Pb2BrCl3 (R3m), temperature: 300; self-consistent phonons (a learned potential corrected by r²SCAN, on DFT's structure as the potential relaxed it when warm); lowest static frequency in the superlattice at 300 K by SCPH in a potential corrected to r2SCAN: -12 cm⁻¹; static frequency of the softest mode that doubles the cell at 300 K by SCPH in a potential corrected to r2SCAN: -12 cm⁻¹; static frequency of the lowest optical mode at Γ at 300 K by SCPH in a potential corrected to r2SCAN: 25 cm⁻¹; static frequency of the lowest optical mode at Γ, if it's polar, at 300 K by SCPH in a potential corrected to r2SCAN: 25 cm⁻¹; anharmonicity σ at 300 K by SCPH as relaxed by a learned potential corrected to r2SCAN: 0.5